* ordered RhIn₀.₅Al₀.₅ (P4/mmm): r2SCAN 4d-projected electron count per Rh site in the occupied bands 8.5, rhodium 4d band centre (filled states only, Fermi level at zero) -2.74 eV, 5s-projected electron count per In site in the occupied bands 0.9, indium 5s band centre (filled states only, Fermi level at zero) -7.10 eV, 5p-projected electron count per In site in the occupied bands 2.0, indium 5p band centre (filled states only, Fermi level at zero) -4.30 eV
* LiInCl2 (Ima2): r2SCAN+rVV10 5s-projected electron count per In site in the occupied bands 1.7, In 5s-band center vs. VBM (occupied states) -2.60 eV, 5p-projected electron count per In site in the occupied bands 0.9, 3p-projected electron count per Cl site in the occupied bands 5.6, Cl 3p-band center vs. VBM (occupied states) -3.10 eV
* U₂BaN₄ (Fd3̄m): r2SCAN 2p-projected electron count per N site in the occupied bands 3.8, N 2p-band center vs. VBM (occupied states) -2.83 eV
* Na₂GeTeS₄ (I4̄): r2SCAN 4s-projected electron count per Ge site in the occupied bands 1.2, Ge 4s-band center vs. VBM (occupied states) -10.03 eV, 4p-projected electron count per Ge site in the occupied bands 2.2, 5s-projected electron count per Te site in the occupied bands 1.9, Te 5s-band center vs. VBM (occupied states) -10.44 eV, 5p-projected electron count per Te site in the occupied bands 3.6
* Pa₂HgF₉ (P6/mmm): r2SCAN 2p-projected electron count per F site in the occupied bands 5.4, F 2p-band center vs. VBM (occupied states) -5.76 eV
* AlPdMg₅ (P4/mmm): r2SCAN 4d-projected electron count per Pd site in the occupied bands 9.7, palladium 4d band centre (filled states only, Fermi level at zero) -3.38 eV, 3p-projected electron count per Al site in the occupied bands 3.7, aluminum 3p band centre (filled states only, Fermi level at zero) -2.12 eV
* Cs2BeF4 (Pnma): r2SCAN 5p-projected electron count per Cs site in the occupied bands 5.9, Cs 5p-band center vs. VBM (occupied states) -4.47 eV, 2p-projected electron count per F site in the occupied bands 5.7, F 2p-band center vs. VBM (occupied states) -1.01 eV
* LuAgCs₂F₆ (Fm3̄m): r2SCAN 5p-projected electron count per Cs site in the occupied bands 5.9, Cs 5p-band center vs. VBM (occupied states) -6.95 eV, 4d-projected electron count per Ag site in the occupied bands 10, Ag 4d-band center vs. VBM (occupied states) -0.69 eV, 5d-projected electron count per Lu site in the occupied bands 1.1, Lu 5d-band center vs. VBM (occupied states) -4.24 eV
* HfRaAs₂ (R3̄m): r2SCAN+rVV10 5d-projected electron count per Hf site in the occupied bands 2.7, 4s-projected electron count per As site in the occupied bands 1.7, arsenic 4s band centre (filled states only, Fermi level at zero) -10.28 eV, 4p-projected electron count per As site in the occupied bands 4.3, arsenic 4p band centre (filled states only, Fermi level at zero) -2.29 eV
* Rb2Ca2BiP (P4mm): r2SCAN+rVV10 4p-projected electron count per Rb site in the occupied bands 6.0, Rb 4p-band center vs. VBM (occupied states) -11.81 eV, 6s-projected electron count per Bi site in the occupied bands 1.8, Bi 6s-band center vs. VBM (occupied states) -9.16 eV, 6p-projected electron count per Bi site in the occupied bands 4.9, Bi 6p-band center vs. VBM (occupied states) -0.53 eV
* Ca(ClO4)2·4H2O (P-1): r2SCAN+rVV10 1s-projected electron count per H site in the occupied bands 0.3, H 1s-band center vs. VBM (occupied states) -6.29 eV, 3p-projected electron count per Cl site in the occupied bands 1.4, Cl 3p-band center vs. VBM (occupied states) -7.27 eV, 2p-projected electron count per O site in the occupied bands 4.8, O 2p-band center vs. VBM (occupied states) -2.86 eV
* VBiCa₂O₆ (Cmc2₁): r2SCAN 2p-projected electron count per O site in the occupied bands 5.0, O 2p-band center vs. VBM (occupied states) -2.49 eV
* HoCuPb (P63mc): r2SCAN 6p-projected electron count per Pb site in the occupied bands 3.3, lead 6p band centre (filled states only, Fermi level at zero) -2.79 eV
* PtMoHf₆ (I4/mmm): r2SCAN 5d-projected electron count per Hf site in the occupied bands 3.0, hafnium 5d band centre (filled states only, Fermi level at zero) -1.66 eV, 4d-projected electron count per Mo site in the occupied bands 5.6, molybdenum 4d band centre (filled states only, Fermi level at zero) -1.51 eV, 5d-projected electron count per Pt site in the occupied bands 8.8, platinum 5d band centre (filled states only, Fermi level at zero) -4.41 eV
* NiMgF₄ (Cmmm): r2SCAN+U 3d-projected electron count per Ni site in the occupied bands 8.1, Ni 3d-band center vs. VBM (occupied states) -1.52 eV, 2p-projected electron count per F site in the occupied bands 5.8, F 2p-band center vs. VBM (occupied states) -3.06 eV
* Tb₃ONSe₂ (C2/m): r2SCAN 4p-projected electron count per Se site in the occupied bands 4.7, Se 4p-band center vs. VBM (occupied states) -1.82 eV
* TeS7Br2 (Pnma): r2SCAN+rVV10 5s-projected electron count per Te site in the occupied bands 1.9, Te 5s-band center vs. VBM (occupied states) -11.00 eV, 5p-projected electron count per Te site in the occupied bands 3.2, 3p-projected electron count per S site in the occupied bands 4.1, 4p-projected electron count per Br site in the occupied bands 5.4, Br 4p-band center vs. VBM (occupied states) -1.64 eV
* BiPt₂Pd₆ (C2/m): r2SCAN 6p-projected electron count per Bi site in the occupied bands 2.9, bismuth 6p band centre (filled states only, Fermi level at zero) -4.81 eV
* CoY₂GeO₆ (P2₁/c): r2SCAN+U 4d-projected electron count per Y site in the occupied bands 1.2, Y 4d-band center vs. VBM (occupied states) -3.42 eV, 3d-projected electron count per Co site in the occupied bands 7.2, Co 3d-band center vs. VBM (occupied states) -2.63 eV, 4s-projected electron count per Ge site in the occupied bands 0.6, Ge 4s-band center vs. VBM (occupied states) -8.02 eV
* MnKRb₂Cl₆ (P2₁/c): r2SCAN+U+rVV10 3p-projected electron count per Cl site in the occupied bands 5.6, Cl 3p-band center vs. VBM (occupied states) -1.83 eV
* KPd2O3 (R-3m): r2SCAN 3p-projected electron count per K site in the occupied bands 6.0, K 3p-band center vs. VBM (occupied states) -13.77 eV, 4d-projected electron count per Pd site in the occupied bands 8.4, Pd 4d-band center vs. VBM (occupied states) -3.12 eV, 2p-projected electron count per O site in the occupied bands 4.9, O 2p-band center vs. VBM (occupied states) -4.54 eV
* spinel MgY₂Se₄: r2SCAN+rVV10 4d-projected electron count per Y site in the occupied bands 1.7, 4p-projected electron count per Se site in the occupied bands 4.9, Se 4p-band center vs. VBM (occupied states) -1.72 eV
* CaAuSb (R3m): r2SCAN+rVV10 5d-projected electron count per Au site in the occupied bands 9.8, gold 5d band centre (filled states only, Fermi level at zero) -5.24 eV, 5s-projected electron count per Sb site in the occupied bands 1.8, antimony 5s band centre (filled states only, Fermi level at zero) -9.77 eV, 5p-projected electron count per Sb site in the occupied bands 4.3, antimony 5p band centre (filled states only, Fermi level at zero) -3.01 eV
* NH₆FeP₂O₆ (P6₃mc): r2SCAN+U+rVV10 3p-projected electron count per P site in the occupied bands 1.5, P 3p-band center vs. VBM (occupied states) -5.38 eV, 2p-projected electron count per O site in the occupied bands 5.1, O 2p-band center vs. VBM (occupied states) -2.83 eV
* Mo₂TlRbO₈ (P3̄m1): r2SCAN 4p-projected electron count per Rb site in the occupied bands 6.0, Rb 4p-band center vs. VBM (occupied states) -7.79 eV, 6s-projected electron count per Tl site in the occupied bands 0.7, Tl 6s-band center vs. VBM (occupied states) -5.62 eV, 6p-projected electron count per Tl site in the occupied bands 0.6, Tl 6p-band center vs. VBM (occupied states) -3.40 eV
* Mn₃FeSn₂P₆O₂₄ (P1): r2SCAN+U 5p-projected electron count per Sn site in the occupied bands 0.9, Sn 5p-band center vs. VBM (occupied states) -7.29 eV, 3p-projected electron count per P site in the occupied bands 1.1, P 3p-band center vs. VBM (occupied states) -6.54 eV, 2p-projected electron count per O site in the occupied bands 5.1, O 2p-band center vs. VBM (occupied states) -4.43 eV
* Zn₃NiTi₁₂ (P4/mmm): r2SCAN 3d-projected electron count per Ti site in the occupied bands 3.0, titanium 3d band centre (filled states only, Fermi level at zero) -1.21 eV, 3d-projected electron count per Ni site in the occupied bands 8.7, nickel 3d band centre (filled states only, Fermi level at zero) -2.10 eV, 3d-projected electron count per Zn site in the occupied bands 9.9, zinc 3d band centre (filled states only, Fermi level at zero) -6.96 eV
* InCo₄Ti (F4̄3m): r2SCAN 5p-projected electron count per In site in the occupied bands 2.8, indium 5p band centre (filled states only, Fermi level at zero) -3.74 eV
* PdKCs₂F₆ (I4/mmm): r2SCAN 2p-projected electron count per F site in the occupied bands 5.7, F 2p-band center vs. VBM (occupied states) -3.59 eV
* Ca4PdIn3 (P4/mmm): r2SCAN 4d-projected electron count per Pd site in the occupied bands 9.7, palladium 4d band centre (filled states only, Fermi level at zero) -2.67 eV, 5s-projected electron count per In site in the occupied bands 1.6, indium 5s band centre (filled states only, Fermi level at zero) -5.28 eV, 5p-projected electron count per In site in the occupied bands 2.7, indium 5p band centre (filled states only, Fermi level at zero) -1.59 eV
* AlCo₆Ti₅ (Immm): r2SCAN 3d-projected electron count per Ti site in the occupied bands 2.9, titanium 3d band centre (filled states only, Fermi level at zero) -2.44 eV, 3d-projected electron count per Co site in the occupied bands 7.8, cobalt 3d band centre (filled states only, Fermi level at zero) -2.53 eV, 3p-projected electron count per Al site in the occupied bands 2.8, aluminum 3p band centre (filled states only, Fermi level at zero) -3.47 eV
* AlInCu₂Pt₂Ti₂ (P4̄m2): r2SCAN 5s-projected electron count per In site in the occupied bands 1.2, indium 5s band centre (filled states only, Fermi level at zero) -6.85 eV, 5p-projected electron count per In site in the occupied bands 2.7, indium 5p band centre (filled states only, Fermi level at zero) -3.57 eV, 3p-projected electron count per Al site in the occupied bands 2.7, aluminum 3p band centre (filled states only, Fermi level at zero) -3.80 eV